DFT results

Compound	Symmetry	System	Theory	Surface ionisation energy [eV]
N3PSi	P21, monoclinic	(10-1) face	r2SCAN+rVV10	7.07